Simulation summary

Q: What does hybrid DFT (HSE06) give for Al2Au2SeS3 [#8] (in the unit cell of Au2Ga2SeS3)?
A: The wavenumber of the lowest-lying optical phonon at the Brillouin zone centre (negative if imaginary) is 55.39 cm^-1.

Task: estimate the DFT (r2SCAN) result for SnCd4Se5 [#139] (+1% strain applied along the [110] axis).
Answer: wavenumber of the lowest-lying optical phonon at the Brillouin zone centre (negative if imaginary) 32.03 cm^-1